| crystal | space group | case | method | remark | result |
|---|---|---|---|---|---|
| MgCuAgAu | F-43m | - | r²SCAN | - | electronic density of states N(E_F) with SO coupling 0.29 per eV per atom |
| Y4BiAs2Te | P2/m | - | r2SCAN+rVV10 | - | elastic stiffness C46 20.1 GPa |
| CaMg2H6 | P4/mmm | - | r2SCAN+rVV10 | - | density ρ 1.50 g cm⁻³; energy relative to competing phases 14 meV atom⁻¹; cohesive energy 2.61 eV/atom |
| CuNi | P-3m1 | 4 + 4 superlattice | SOGGA | - | V/N 11 Å³ per atom |
| BiScIrO6 | P2_12_12_1 | - | r2SCAN+rVV10 | - | maximum local magnetic moment 0.45 μ_B; saturation magnetisation μ_0M_s 0.00 T; magnitude of the spin polarisation of the Fermi-level density of states 0.00 %; magnetic energy difference ΔE = E_other − E_FM (lowest-energy other order) -29 meV per magnetic atom |
| perovskite LaRhO3 | - | Hf substituting for La, Δμ at the growth limit of lowest defect ΔH_f | r2SCAN with HSE06 band edges | further charges may be stable | defect formation energy E^f for a mid-gap Fermi level 1.02 eV |
| RaSrO2 | R-3m | - | r²SCAN | - | m_n* parallel to the (001) plane 0.50 m_e; electron effective mass m_e* along the c direction 0.58 m_e |
| MnB2S4O16 | P2_1/c | - | r2SCAN+U | - | magnetic moment 0.0 μB/atom |
| BaLaTe4 | C2/m | - | r2SCAN+rVV10 | - | r.m.s. amplitude of vibration of tellurium parallel to the a axis at 298 K 0.127 Å; rms vibrational amplitude of Te in the b direction at 298 K 0.108 Å; square root of the c-axis mean-square displacement (MSD) of Te at 298 K 0.123 Å |
| Y8Pt3PTe4 | R-3m | - | r2SCAN+rVV10 | - | tellurium 5s occupation number per atom 1.7; band center ε_5s − E_F of occupied Te states -12.05 eV; tellurium 5p occupation number per atom 4.6; band center ε_5p − E_F of occupied Te states -3.62 eV |
| Al2Si2O7 | C2/c | Ti substituting for Al | r2SCAN with HSE06 band edges | - | (+1/0) defect level above the top of the valence band 3.67 eV; (+1/0) defect level below the bottom of the conduction band 3.52 eV; (0/−2) defect level above the top of the valence band 6.21 eV; (0/−2) defect level below the bottom of the conduction band 0.97 eV |
| RbLi2YCl6 | R-3 | - | HSE | - | theoretical E_gap 6.8 eV |
| LaCuGa11 | C2/m | - | r²SCAN | - | lanthanum 5d occupation number per atom 2.1; band center ε_5d − E_F of occupied La states -2.73 eV; lanthanum 4f occupation number per atom 0.2; band center ε_4f − E_F of occupied La states -1.19 eV; copper 3d occupation number per atom 9.7; band center ε_3d − E_F of occupied Cu states -3.80 eV |
| In2GaAl2BAs6 | P1 | 60% unlike-species pairs, P1 ordering | PBE0 | doubtful: it includes the strain energy of another functional's geometry | total energy with respect to the Cm configuration with 30% unlike-atom pairs -0.921 meV atom⁻¹ |
| La4Ni2Sn5 | C2/m | - | r²SCAN | - | bulk modulus 68 GPa |
| C12H12Cl2N2Zn | P21/m | - | r2SCAN+rVV10 shifted to the HSE06 gap | - | refractive index n (λ → ∞) 1.80; ε_∞ 3.24; n(589 nm) 1.86; optical birefringence (λ → ∞) 0.369; Δn(589 nm) 0.460; Abbe number 15 |
| diamond cubic Si | Fd-3m | Ga on Si's site next to interstitial C | HSE | - | E_b for E_F = E_v + E_g/2 (positive means attraction) 0.59 eV; E_b for n-type limit, E_F = E_c (positive means attraction) 0.26 eV; E_b for neutral pair from neutral constituents (positive means attraction) 1.16 eV |
| Sr3LaMn2Ti2O12 | R-3m | - | r2SCAN+U and HSE06 | has imaginary modes | ε_∞ 7.16; refraction index 2.68; birefringence Δn 0.038; R (below E_g) 0.208; electronic contribution to the polarizability 37.7 Å³ per formula unit; highest infrared-active longitudinal optical mode frequency 835 cm^-1 |
| Y2HfPt4Ga3 | P-4m2 | - | r²SCAN | - | EFG V_zz (Y) 3.05 ×10²¹ V/m²; electric field gradient asymmetry η at the yttrium nucleus 0.75; electric field gradient asymmetry η at the hafnium nucleus 0.00 |
| Y3RhPt2Zn3 | P-62m | - | r²SCAN | - | zinc 3d occupation number per atom 10; band center ε_3d − E_F of occupied Zn states -7.31 eV |
| junction between aluminum antimonide and In0.875Ga0.125As0.6875Sb0.3125, coherently strained to (001)-oriented GaSb | - | - | HSE06+SOC | - | ΔE_c (In0.875Ga0.125As0.6875Sb0.3125 relative to AlSb) -1.279 eV; ΔE_v (AlSb relative to In0.875Ga0.125As0.6875Sb0.3125) -0.126 eV; theoretical band gap of AlSb 1.456 eV; theoretical band gap of In0.875Ga0.125As0.6875Sb0.3125 0.050 eV |
| Ca2Y2O5 | C2/m | - | r²SCAN | - | theoretical E_gap 4.5 eV |
| ScNbC | Pmmn | - | r²SCAN | - | R at λ = 450 nm 38 %; R at λ = 550 nm 44 %; R at λ = 633 nm 50 %; R at λ = 650 nm 51 % |
| Ca2SnGe2 (100) | P4/mbm | terminated by Ca over Ge | r²SCAN | - | outward displacement of the outermost Ca atoms relative to the slab centre -0.31 Å |
| NbMoC | Fdd2 | - | r²SCAN | - | bulk modulus 273 GPa |
| GdFe4P12 | Im-3 | - | r²SCAN | - | magnetic moment 0.4 μB/atom |
| Sr2Au3Zn | Fmmm | - | r²SCAN | - | plasma frequency ω_p 5.00 eV; √⟨v_F²⟩ 6.99 ×10⁵ m/s; figure of merit ρ_0λ 15.0 ×10⁻¹⁶ Ω m²; minimum plasma frequency 4.08 eV; largest principal plasma frequency 5.42 eV; electrical resistivity times electron mean free path (ρ·λ) for transport along the best axis 13.0 ×10⁻¹⁶ Ω m² |
| La4ZnAl3 | P4/mmm | - | r²SCAN | - | EFG V_zz (Zn) 0.89 ×10²¹ V/m²; electric field gradient asymmetry η at the zinc nucleus 0.00; unsigned quadrupole coupling constant (QCC) of Zn 2.62 MHz; highest pure quadrupole resonance frequency of zinc 0.785 MHz |
| Ag3CuAl2 | P3m1 | - | PET-OMAD-S (machine-learned potential) | - | frequency of the lowest Γ-point optical mode (negative values denote imaginary frequencies) 34.31 cm^-1 |
| CeAl4C4 | I4/m | - | r²SCAN | - | m_n* parallel to the (001) plane 3.7 m_e; electron effective mass m_e* along the c direction 5.2 m_e |
| MgHg2Te3 | Cmc2_1 | hole transport | HSE06+SOC | - | max. power factor/τ (T = 300 K) 4.9 ×10¹⁰ W/(m K² s); max. power factor/τ (T = 600 K) 14 ×10¹⁰ W/(m K² s); max. power factor/τ (T = 900 K) 25 ×10¹⁰ W/(m K² s) |
| amorphous Ti0.8Ga0.2O1.9 on 4H-SiC | - | - | r2SCAN with hybrid band edges | a learned potential made the glass | valence-band offset ΔE_v (hole barrier) 1.935 eV |